Q: What does HSE03 give for MgNbFe<sub>2</sub> intermetallic (space group Fm-3m) (remark: doubtful)?
A: The unit cell volume is 257.0 Å³ and the number of atoms in the cell is 16.

Q: What does r2SCAN meta-GGA give for SrLaIr4 (space group R-3m)?
A: The conventional cell volume (hexagonal axes) is 686.2 Å³ and the number of formula units Z is 6.

Task: estimate the DFT (PBE) result for holmium manganese gallium germanide (Ho<sub>2</sub>Mn<sub>12</sub>GaGe<sub>11</sub>) (space group P6mm).
Answer: volume of the unit cell 377.3 Å³ and number of atoms in the cell 26

Task: estimate the DFT (PBEsol) result for Li<sub>4</sub>Sr<sub>4</sub>As<sub>3</sub>P (space group Pm).
Answer: cell volume (12 atoms) 266.3 Å³

Q: What does r2SCAN meta-GGA give for chromium aluminum boride (Cr<sub>2</sub>AlB<sub>2</sub>) (space group Cmmm)?
A: The volume of the conventional unit cell (Z = 2) is 93.90 Å³ and the volume per atom is 9.390 Å³.

Task: estimate the HSEsol result for pilsenite (Bi4Te3) (space group R-3m).
Answer: volume of the conventional unit cell (hexagonal axes, Z = 3) 708.1 Å³ and volume per atom 33.72 Å³

Task: estimate the DFT (PBEsol) result for Hf<sub>4</sub>Ni<sub>5</sub>Sn<sub>4</sub> intermetallic (space group R3m).
Answer: conventional cell volume (hexagonal axes) 676.3 Å³, number of formula units Z 3 and volume per atom 17.34 Å³

Q: What does r2SCAN+rVV10 give for YPSe<sub>3</sub> (space group P-1)?
A: The unit cell volume is 246.4 Å³, the number of formula units Z is 2 and the volume per atom is 24.64 Å³.

Q: What does r2SCAN meta-GGA give for SnPb4S5 (space group R-3m)?
A: The cell volume V (hexagonal axes) is 787.4 Å³ and the number of atoms in the cell is 30.

Task: estimate the r2SCAN+D4 result for mercury cadmium selenide (HgCd<sub>4</sub>Se<sub>5</sub>) (space group R3m).
Answer: cell volume V (hexagonal axes) 859.5 Å³ and number of atoms in the cell 30

Q: What does r2SCAN+D4 give for BN (boron nitride) (space group Imm2)?
A: The unit cell volume is 210.6 Å³ and the number of atoms in the cell is 20.

Task: estimate the r2SCAN+rVV10 result for Pr<sub>5</sub>CuBi<sub>3</sub> intermetallic (space group P6<sub>3</sub>/mcm).
Answer: cell volume V 532.1 Å³, number of atoms in the cell 18 and volume per atom 29.56 Å³

Q: What does r2SCAN+rVV10 give for Cl$_6$Rb$_3$Sm (space group P2$_1$/c)?
A: The volume of the unit cell (Z = 2) is 674.4 Å³ and the volume per atom is 33.72 Å³.

Task: estimate the DFT (PBE) result for Pb<sub>5</sub>SeTe<sub>4</sub> (space group I4/mmm).
Answer: unit cell volume 687.7 Å³ and number of formula units Z 2

Q: What does GFN1-xTB (tight binding) give for TaSi<sub>3</sub>C<sub>4</sub> (space group P3m1)?
A: The cell volume V (8 atoms) is 95.43 Å³ and the volume per atom is 11.93 Å³.

Task: estimate the HSE06 hybrid DFT result for indium gallium gold oxide (In<sub>2</sub>GaAuO<sub>6</sub>) (space group P-1).
Answer: cell volume (Z = 1) 115.1 Å³

Q: What does PET-OMat-S (machine-learned potential) give for barium manganese germanide (BaMn<sub>2</sub>Ge<sub>2</sub>) (space group I4/mmm)?
A: The volume of the unit cell is 217.4 Å³, the number of formula units Z is 2 and the volume per atom is 21.74 Å³.

Q: What does r2SCAN+rVV10 give for C<sub>6</sub>H<sub>14</sub>CuO<sub>8</sub> (space group P2<sub>1</sub>/c)?
A: The volume of the unit cell is 464.0 Å³ and the number of formula units Z is 2.

Q: What does DFT (PBEsol) give for BaGaSn intermetallic (space group P6<sub>3</sub>/mmc)?
A: The unit cell volume (Z = 2) is 183.5 Å³.

Q: What does r2SCAN meta-GGA give for cesium lutetium hafnium oxide (Cs<sub>3</sub>Lu<sub>3</sub>HfO<sub>8</sub>) (space group P6<sub>3</sub>/m)?
A: The volume of the unit cell (Z = 2) is 552.0 Å³.

Q: What does r2SCAN+rVV10 give for BaCa3Te4 (space group P63/mmc)?
A: The cell volume V is 551.2 Å³ and the number of atoms in the cell is 16.

Task: estimate the rMS-RPBEl result for lanthanum copper germanide (LaCu<sub>2</sub>Ge<sub>2</sub>) (space group I4/mmm).
Answer: volume of the unit cell (Z = 2) 179.9 Å³

Q: What does r2SCAN+rVV10 give for wurtzite indium antimonide (space group P6<sub>3</sub>mc)?
A: The volume of the unit cell is 139.1 Å³ and the number of formula units Z is 2.

Q: What does HSEsol give for MgZr2Pt9 (space group P4/mmm)?
A: The unit-cell volume is 184.8 Å³, the number of formula units Z is 1 and the volume per atom is 15.40 Å³.

Q: What does r2SCAN meta-GGA give for La8Ag2In (space group C2/m)?
A: The unit cell volume (22 atoms) is 720.1 Å³.

Task: estimate the r2SCAN meta-GGA result for TaGeSi (space group C2/m).
Answer: volume of the unit cell (12 atoms) 183.5 Å³ and volume per atom 15.29 Å³

Task: estimate the r2SCAN meta-GGA result for YFeO<sub>3</sub> (yttrium orthoferrite) (space group P6<sub>3</sub>cm).
Answer: cell volume V (30 atoms) 373.5 Å³

Q: What does r2SCAN+D3(BJ) give for AsP<sub>3</sub> (space group Pm)?
A: The cell volume V (Z = 1) is 80.24 Å³.

Task: estimate the rVV10 result for P<sub>2</sub>S<sub>3</sub> (diphosphorus trisulfide) (space group Pmn2<sub>1</sub>).
Answer: unit cell volume (10 atoms) 249.6 Å³

Q: What does SevenNet-l3i5 (machine-learned potential) give for half-Heusler ScNiBi?
A: The volume of the conventional unit cell (Z = 4) is 244.5 Å³.

Q: What does r2SCAN meta-GGA give for half-Heusler TaCoSn (space group F-43m)?
A: The unit cell volume is 207.4 Å³ and the number of atoms in the cell is 12.

Task: estimate the r2SCAN meta-GGA result for beta-gallium(II) sulfide.
Answer: unit cell volume (Z = 4) 180.9 Å³ and volume per atom 22.61 Å³